Calculated properties

MgCdZnSe3 [Imm2] by DFT (PBEsol) => bulk modulus 55 GPa